DFT results

With MACE-MPA-0+D3(BJ) (machine-learned potential), we obtain for cubic Sn$_3$CaS$_4$ [Pm-3m, no. 221] a unit cell volume (Z = 1) of 191.8 Å³.

With r²SCAN+D4, we obtain for tetragonal Sb$_2$Te$_3$ (antimony tritelluride) [I4/m, no. 87] a unit-cell volume of 629.2 Å³ and a number of formula units Z of 4.

Calculations on HfMoN2 [P4/mmm] with DFT (PBE) yield a cell volume V of 43.77 Å³, a number of atoms in the cell of 4 and a volume per atom of 10.94 Å³.

With r2SCAN meta-GGA, we obtain for trigonal Zn$_3$HgMg$_2$O$_6$ [P3m1, no. 156] a unit cell volume of 150.9 Å³ and a number of atoms in the cell of 12.

With r2SCAN meta-GGA, we obtain for hexagonal Cd$_3$N$_2$ (cadmium nitride) [P6$_3$/mmc, no. 194] a unit cell volume of 163.3 Å³ and a number of atoms in the cell of 10.

With HSE06 hybrid DFT, we obtain for rhombohedral CaGeF$_6$ [R-3, no. 148] a cell volume V (hexagonal axes) of 389.0 Å³ and a number of atoms in the cell of 24.

Calculations on tetragonal Sn$_2$CsPCl$_6$ [P4/mmm, no. 123] with DFT (PBE) yield a unit cell volume (10 atoms) of 336.8 Å³ and a volume per atom of 33.68 Å³.

With PET-OMat-S (machine-learned potential), we obtain for rock-salt CdTe [Fm-3m] a conventional cell volume (Z = 4) of 230.9 Å³.

With r2SCAN meta-GGA, we obtain for monoclinic AuPd$_2$Lu [C2/m, no. 12] a unit cell volume (Z = 2) of 137.4 Å³.

Calculations on spinel-type mercuric potassium cyanide with r2SCAN meta-GGA yield a unit cell volume (Z = 8) of 2108 Å³ and a volume per atom of 23.95 Å³.

With DFT (PBEsol), we obtain for orthorhombic TiNa$_2$O$_3$ [Immm, no. 71] a volume of the unit cell of 126.9 Å³ and a number of formula units Z of 2.

Calculations on MoGaOCl4 [C2] with r²SCAN+rVV10 yield a cell volume V (14 atoms) of 317.3 Å³ and a volume per atom of 22.67 Å³.

With DFT (PBEsol), we obtain for PdCN2 [P63/mmc] a unit cell volume of 87.22 Å³ and a number of atoms in the cell of 8.

With DFT (PBE), we obtain for tetragonal Ca$_2$BaPAs [P4mm, no. 99] a unit cell volume of 183.6 Å³ and a number of atoms in the cell of 5.

Calculations on Pd6Te5S [R32] with DFT-LDA yield a cell volume V (hexagonal axes, Z = 3) of 707.1 Å³.

Calculations on huntite-type yttrium gallium borate with r2SCAN meta-GGA yield a volume of the unit cell (hexagonal axes, 60 atoms) of 576.6 Å³.

With r2SCAN meta-GGA, we obtain for tetragonal In$_2$YCa [P4/mmm, no. 123] a volume of the conventional unit cell of 109.2 Å³, a number of formula units Z of 1 and a volume per atom of 27.31 Å³.

Calculations on rhombohedral perovskite lanthanum gallium oxide with DFT-LDA yield a unit cell volume (hexagonal axes) of 346.1 Å³ and a number of atoms in the cell of 30.

With r2SCAN meta-GGA, we obtain for CrNi5P [P4/mmm] a cell volume of 79.24 Å³ and a number of atoms in the cell of 7.

Calculations on In4AlP3As2 [Cm] with DFT (PBEsol) yield a conventional cell volume of 505.0 Å³, a number of formula units Z of 2 and a volume per atom of 25.25 Å³.

Calculations on orthorhombic PdICl [Pca2$_1$, no. 29] with r²SCAN+rVV10 yield a conventional cell volume (12 atoms) of 320.6 Å³.

With vdW-DF-cx, we obtain for La3Ni [Pnma] a volume of the conventional unit cell of 454.7 Å³ and a number of formula units Z of 4.

With DFT (PBE), we obtain for tetragonal Al$_2$Sc$_4$YN$_7$ [I4mm, no. 107] a unit cell volume of 318.6 Å³ and a number of atoms in the cell of 28.

Calculations on orthorhombic BeRe$_2$B$_2$ [Cmmm, no. 65] with r2SCAN meta-GGA yield a conventional cell volume of 95.80 Å³ and a number of atoms in the cell of 10.

Calculations on triclinic C$_{14}$H$_{14}$Cl$_2$HgN$_2$O [P-1, no. 2] with rVV10 (remark: doubtful: the cell isn't fully relaxed) yield a unit cell volume of 733.4 Å³, a number of formula units Z of 2 and a volume per atom of 10.79 Å³.

With r2SCAN meta-GGA, we obtain for monoclinic Pt$_3$Ni$_3$CoFe$_2$ [C2, no. 5] a unit cell volume (18 atoms) of 228.2 Å³.

Calculations on ZrTeSe2 [P21/m] with r²SCAN+rVV10 yield a unit cell volume of 205.8 Å³ and a number of atoms in the cell of 8.

Calculations on triclinic AsTeSe$_2$ [P1, no. 1] with r²SCAN+D4 yield a cell volume V of 269.0 Å³ and a number of atoms in the cell of 8.

Calculations on cubic BeFeHf$_2$ [Fm-3m, no. 225] with r2SCAN meta-GGA yield a volume of the conventional unit cell (16 atoms) of 251.5 Å³.

Calculations on 1T-platinum(IV) sulfide with r²SCAN0 yield a cell volume V (3 atoms) of 62.10 Å³ and a volume per atom of 20.70 Å³.

Calculations on trigonal Zn$_5$Cd$_3$S$_6$Se$_2$ [P3m1, no. 156] with DFT (PBEsol) yield a volume of the conventional unit cell (16 atoms) of 351.0 Å³.

With r2SCAN meta-GGA, we obtain for monoclinic Ni$_5$V [C2/m, no. 12] a unit cell volume (12 atoms) of 128.4 Å³.